Simulation summary

Compound & Space group & Theory & Formation energy relative to the convex hull [meV atom⁻¹] & Cohesive energy (E_coh) [eV/atom] & ρ_calc [g/cm^3] \\
\hline
rhombohedral InNa₄O₈Rh₃ & #166 & r2SCAN meta-GGA & 15 & 4.33 & 6.00 \\